Calculated properties

Mg₂AuGa₃ (space group Pmm2) by r2SCAN -> hull distance 46 meV per atom, atomisation energy per atom 2.81 eV atom⁻¹, density of states at the Fermi level 0.27 per eV per atom, γ_bare 3.84 mJ/(mol K²), calculated density 6.89 g/cm3, ΔHf (incl. SOC) -0.261 eV atom⁻¹
La₃Pd₄Zn₄ (space group Immm) by r2SCAN -> hull distance 0.0 meV per atom, atomisation energy per atom 3.82 eV atom⁻¹, density of states at the Fermi level 0.49 per eV per atom, γ_bare 12.6 mJ/(mol K²), calculated density 8.14 g/cm3
Mg₁₄NiCu (space group Amm2) by r2SCAN -> hull distance 76 meV per atom, atomisation energy per atom 2.00 eV atom⁻¹, density of states at the Fermi level 0.33 per eV per atom, γ_bare 12.3 mJ/(mol K²), calculated density 2.34 g/cm3
HfPdZn11 (space group C2/m) by r2SCAN -> hull distance 31 meV per atom, atomisation energy per atom 2.24 eV atom⁻¹, density of states at the Fermi level 0.25 per eV per atom, γ_bare 7.5 mJ/(mol K²), calculated density 8.77 g/cm3, ΔHf (incl. SOC) -0.190 eV atom⁻¹
Hf₆PdBi₂ (space group P-62m) by r2SCAN -> hull distance 0.0 meV per atom, atomisation energy per atom 5.52 eV atom⁻¹, density of states at the Fermi level 0.52 per eV per atom, γ_bare 11.07 mJ/(mol K²), calculated density 13.43 g/cm3, ΔHf (incl. SOC) -0.297 eV atom⁻¹
Ba2BiCu4O8 (space group Cmmm) by r2SCAN+U -> hull distance 59 meV per atom, density of states at the Fermi level 0.16 per eV per atom, γ_bare 5.5 mJ/(mol K²), calculated density 6.91 g/cm3, ΔHf (incl. SOC) -1.437 eV atom⁻¹
Y₃Al₃Si₂ (space group Cmcm) by r2SCAN -> hull distance 81 meV per atom, atomisation energy per atom 4.68 eV atom⁻¹, density of states at the Fermi level 0.40 per eV per atom, γ_bare 7.60 mJ/(mol K²), calculated density 3.89 g/cm3
YCuAgAl (space group F-43m) by r2SCAN -> hull distance 102 meV per atom, atomisation energy per atom 3.94 eV atom⁻¹, density of states at the Fermi level 0.34 per eV per atom, γ_bare 3.20 mJ/(mol K²), calculated density 6.56 g/cm3
Sr₃In₂Sn₉ (space group Immm) by r2SCAN -> hull distance 126 meV per atom, atomisation energy per atom 3.10 eV atom⁻¹, density of states at the Fermi level 0.44 per eV per atom, γ_bare 14.4 mJ/(mol K²), calculated density 6.11 g/cm3, ΔHf (incl. SOC) -0.274 eV atom⁻¹
Ca₂Pt₆BP (space group Pmmn) by r2SCAN -> hull distance 52 meV per atom, atomisation energy per atom 5.62 eV atom⁻¹, density of states at the Fermi level 0.33 per eV per atom, γ_bare 7.7 mJ/(mol K²), calculated density 12.56 g/cm3, ΔHf (incl. SOC) -0.795 eV atom⁻¹
Ti₂CoPd (space group P4/mmm) by r2SCAN -> hull distance 45 meV per atom, atomisation energy per atom 4.98 eV atom⁻¹, density of states at the Fermi level 0.98 per eV per atom, γ_bare 9.20 mJ/(mol K²), calculated density 7.44 g/cm3
Fe₄Zn₅ (space group I4/mmm) by r2SCAN -> hull distance 13 meV per atom, atomisation energy per atom 2.90 eV atom⁻¹, density of states at the Fermi level 0.40 per eV per atom, γ_bare 8.46 mJ/(mol K²), calculated density 7.92 g/cm3
LaPd₂In₃ (space group P6/mmm) by r2SCAN -> hull distance 35 meV per atom, atomisation energy per atom 3.92 eV atom⁻¹, density of states at the Fermi level 0.45 per eV per atom, γ_bare 6.30 mJ/(mol K²), calculated density 8.70 g/cm3
SrPtSn (space group Pnma) by r2SCAN -> hull distance 0.0 meV per atom, atomisation energy per atom 4.51 eV atom⁻¹, density of states at the Fermi level 0.39 per eV per atom, γ_bare 2.76 mJ/(mol K²), calculated density 9.11 g/cm3, ΔHf (incl. SOC) -0.910 eV atom⁻¹
CsCl-type CaTl (space group Pm-3m) by r2SCAN -> hull distance 0.0 meV per atom, atomisation energy per atom 2.61 eV atom⁻¹, density of states at the Fermi level 0.45 per eV per atom, γ_bare 2.10 mJ/(mol K²), calculated density 7.08 g/cm3, ΔHf (incl. SOC) -0.580 eV atom⁻¹; vs observed: formation enthalpy = -163.2 kJ/mol
NbMoSi4 (space group P2) by r2SCAN -> hull distance 29 meV per atom, atomisation energy per atom 5.60 eV atom⁻¹, density of states at the Fermi level 0.28 per eV per atom, γ_bare 3.96 mJ/(mol K²), calculated density 5.99 g/cm3
La4Ni2C5 (space group Pmm2) by r2SCAN -> hull distance 51 meV per atom, atomisation energy per atom 6.00 eV atom⁻¹, density of states at the Fermi level 0.46 per eV per atom, γ_bare 11.8 mJ/(mol K²), calculated density 6.52 g/cm3
FeRuAl₂ (space group P4/mmm) by r2SCAN -> hull distance 109 meV per atom, atomisation energy per atom 5.01 eV atom⁻¹, density of states at the Fermi level 0.46 per eV per atom, γ_bare 4.36 mJ/(mol K²), calculated density 6.79 g/cm3
V₃SnC (space group Cmcm) by r2SCAN -> hull distance 59 meV per atom, atomisation energy per atom 5.31 eV atom⁻¹, density of states at the Fermi level 0.39 per eV per atom, γ_bare 4.55 mJ/(mol K²), calculated density 6.86 g/cm3, ΔHf (incl. SOC) -0.336 eV atom⁻¹
BaScZn₁₀ (space group Pmmm) by r2SCAN -> hull distance 79 meV per atom, atomisation energy per atom 1.93 eV atom⁻¹, density of states at the Fermi level 0.33 per eV per atom, γ_bare 9.4 mJ/(mol K²), calculated density 6.58 g/cm3
TlV₂Cl₈ (space group C2/m) by r2SCAN+U+rVV10 -> hull distance 115 meV per atom, density of states at the Fermi level 0.47 per eV per atom, γ_bare 12.2 mJ/(mol K²), calculated density 3.05 g/cm3, ΔHf (incl. SOC) -1.228 eV atom⁻¹
CaTiRh (space group P4/nmm) by r2SCAN -> hull distance 37 meV per atom, atomisation energy per atom 4.58 eV atom⁻¹, density of states at the Fermi level 1.20 per eV per atom, γ_bare 8.49 mJ/(mol K²), calculated density 4.74 g/cm3
Ag₃BrF₃ (space group C2/m) by r2SCAN -> hull distance 22 meV per atom, atomisation energy per atom 2.82 eV atom⁻¹, density of states at the Fermi level 0.54 per eV per atom, γ_bare 8.89 mJ/(mol K²), calculated density 6.00 g/cm3
W2Rh3B5 (space group Imm2) by r2SCAN -> hull distance 61 meV per atom, atomisation energy per atom 6.67 eV atom⁻¹, density of states at the Fermi level 0.36 per eV per atom, γ_bare 8.4 mJ/(mol K²), calculated density 11.53 g/cm3, ΔHf (incl. SOC) -0.342 eV atom⁻¹
La₂CoGa (space group Cmcm) by r2SCAN -> hull distance 139 meV per atom, atomisation energy per atom 4.10 eV atom⁻¹, density of states at the Fermi level 0.65 per eV per atom, γ_bare 6.08 mJ/(mol K²), calculated density 6.78 g/cm3
tetragonal Heusler Pt₂MnGa by r2SCAN -> hull distance 31 meV per atom, atomisation energy per atom 5.06 eV atom⁻¹, density of states at the Fermi level 0.28 per eV per atom, γ_bare 2.60 mJ/(mol K²), calculated density 14.6 g/cm3, ΔHf (incl. SOC) -0.674 eV atom⁻¹
ScMgAl₂ (space group P4/mmm) by r2SCAN -> hull distance 38 meV per atom, atomisation energy per atom 3.59 eV atom⁻¹, density of states at the Fermi level 0.30 per eV per atom, γ_bare 2.80 mJ/(mol K²), calculated density 2.75 g/cm3
CmIr₂ (space group Fd-3m) by r2SCAN -> hull distance 0.0 meV per atom, atomisation energy per atom 6.78 eV atom⁻¹, density of states at the Fermi level 0.45 per eV per atom, γ_bare 1.29 ×10⁻⁴ k_B/K per atom, calculated density 19.18 g/cm3, net magnetic moment 6.99 μB per formula unit
Ti₃Te (space group Pm-3n) by r2SCAN -> hull distance 71 meV per atom, atomisation energy per atom 4.45 eV atom⁻¹, density of states at the Fermi level 1.20 per eV per atom, γ_bare 11.28 mJ/(mol K²), calculated density 6.45 g/cm3, ΔHf (incl. SOC) -0.365 eV atom⁻¹
Ca₃YV₄O₁₂ (space group Pm) by r2SCAN -> hull distance 0.0 meV per atom, atomisation energy per atom 6.26 eV atom⁻¹, density of states at the Fermi level 0.09 per eV per atom, γ_bare 4.2 mJ/(mol K²), calculated density 4.66 g/cm3
CaPd₆Si₄ (space group P-6m2) by r2SCAN -> hull distance 0.0 meV per atom, atomisation energy per atom 4.87 eV atom⁻¹, density of states at the Fermi level 0.28 per eV per atom, γ_bare 7.3 mJ/(mol K²), calculated density 7.79 g/cm3
Ti₃PdPt₂ (space group Cmmm) by r2SCAN -> hull distance 22 meV per atom, atomisation energy per atom 5.77 eV atom⁻¹, density of states at the Fermi level 0.66 per eV per atom, γ_bare 9.30 mJ/(mol K²), calculated density 11.51 g/cm3, ΔHf (incl. SOC) -0.843 eV atom⁻¹